Computed values

Mg8Ni2Pt (C2/m) / r2SCAN meta-GGA / states at the Fermi level 0.38 per eV per atom
SrMgAg4Sn2 (R-3m) / r2SCAN meta-GGA / states at the Fermi level 0.25 per eV per atom
CaLa2Ag3 (P4/mmm) / r2SCAN meta-GGA / states at the Fermi level 0.80 per eV per atom
MoCoNi (Imm2) / r2SCAN meta-GGA / states at the Fermi level 0.69 per eV per atom
Sc3RhGa3Ge2 (P-62m) / r2SCAN meta-GGA / states at the Fermi level 0.26 per eV per atom
ZrNiGe (P21/m) / r2SCAN meta-GGA / states at the Fermi level 0.29 per eV per atom
Nb3V2Mo (Cmmm) / r2SCAN meta-GGA / states at the Fermi level 0.88 per eV per atom
SrIr4Ge6 (I-42m) / r2SCAN meta-GGA / states at the Fermi level 0.16 per eV per atom